Simulation summary

| Formula | Space group | Method | Unit-cell volume (Z = 4) [Å³] |
|---|---|---|---|
| orthorhombic LiMn4O8 | P212121, orthorhombic | r2SCAN+U | 546.5 |